YSeO4F (C2/m) by r2SCAN => distance to the next valence band 0.02 eV
Rb3BaMg2H9 (P-3m1) by HSE06 => calculated least direct gap 3.39 eV, calculated band gap with spin-orbit coupling 3.38 eV
Bi2Sn5Y3 (Cmmm) by r2SCAN+rVV10 => plasma frequency 4.27 eV, rms Fermi velocity 6.58 ×10⁵ m/s, resistivity times mean free path 20.0 ×10⁻¹⁶ Ω m², lowest plasma frequency 2.74 eV, highest plasma frequency 5.30 eV, resistivity times mean free path along best axis 14.0 ×10⁻¹⁶ Ω m²
InHf6Sb2 (P-62m) by r2SCAN => resistivity times mean free path along worst axis 86.7 ×10⁻¹⁶ Ω m²
VCrMg6O8 (P4/mmm) by HSE06 => sizes of the largest moments within atomic spheres (Cr) 3.19 μB, sizes of the largest moments within atomic spheres (V) 2.19 μB
Ti2CaO5 (Cmcm) by r2SCAN => static permittivity 38.4
FeNbHfSi2 (C2/m) by r2SCAN => elastic constant (C44) 114 GPa, elastic constant (C55) 118 GPa, elastic constant (C66) 124 GPa, elastic constant (C15) 3.1 GPa, elastic constant (C25) 3.4 GPa, elastic constant (C35) 12.3 GPa
Ba2LaCu2VO8 (P4/mmm) by r2SCAN => volume 12.9 Å³ per atom